MS2 gives Ba3Sr in Fm-3m a formation energy of 0.01 eV/atom.
r²SCAN predicts that Y5Sc in Cmmm has a volume of 32.2 Å³/atom.
HSE06 predicts that Y4Au4SiGe3 in Cm ((010) plane strained biaxially by +2.4%) has a theoretical band gap of 0.00 eV.
r²SCAN predicts that Zr4Cr in I4/m has a bulk modulus of 85 GPa.
r2SCAN+rVV10 gives Rb2BePo2 in Ibam a theoretical least direct gap of 2.13 eV and a theoretical band gap with spin-orbit coupling of 1.48 eV.
r2SCAN+rVV10 gives MnPt2AsF3 in Imma a largest atomic moment of 3.41 μB, a magnetisation of 0.00 T and a size of the spin polarisation at Fermi level of 0.00 %.
r2SCAN with HSE06 band edges predicts that Nd on Sr's site in Sr2NdTaO6 in P21/c (remark: further charges may be stable) has a unpaired electrons outside 4f shells (charge +1) of 0.00 and a unpaired electrons outside 4f shells (charge 0) of 1.
r²SCAN predicts that a (100) slab of Hf4CN3 in Pm-3m (terminated by Hf2N2 over Hf2CN) has a work function of 2.09 eV.